First-principles data

Rb3Ac2BiS6 (C2/m), Ba on Rb's site, site 4g at 0 0.33 0 | r²SCAN+rVV10 with HSE06 band edges (remark: further charges may be stable) | E(+/-) - E$_{VBM}$: 3.00 eV | E$_{CBM}$ - E(+/-): 0.76 eV